DFT results

SrCa2V2O8(0001) slab in R-3, Ca-terminated, with 3 O beneath, from the bulk band edges by r2SCAN → surface electron affinity (EA) 1.22 eV
CsRb2MgBr5 in Immm, (100) surface, 10.5 Å film by HSE06 → surface electron affinity (EA) 1.56 eV